Computed values

| Crystal | Space group | System | Functional | Remark | Result |
|---|---|---|---|---|---|
| a-Al$_{20}$La$_{20}$O$_{60}$ | - | fluorine interstitial defect, mean across sites, Fermi energy at the valence band edge, with molecular F$_{2}$ as the reference state | DFT (r2SCAN) | the same calculation in HSE06 failed its lab check; a learned potential made the glass | formation energy of the defect with charge 0 -2.25 eV; formation energy of the defect with charge -1 -1.89 eV |
| KLiZnS2 | I-4m2 | - | DFT (r2SCAN) | - | pressure coefficient of the band gap dE_g/dP 94.1 meV/GPa; theoretical band-gap deformation potential dE_g/d ln V -3.13 eV; theoretical direct-gap volume deformation potential a$_{V}$ -2.63 eV; bulk modulus under hydrostatic loading 33.3 GPa |
| He | P6$_{3}$/mmc | - | RS-DDH | - | theoretical E$_{g}$ (direct) 26.91 eV |
| junction between CdZnO (Cd content 18.75%) and ZnO grown on ZnO(0001) | - | - | HSE06 + SOC | this method failed a lab check: barrier for holes | valence band offset ΔE$_{v}$ (positive if lower in ZnO) 0.107 eV |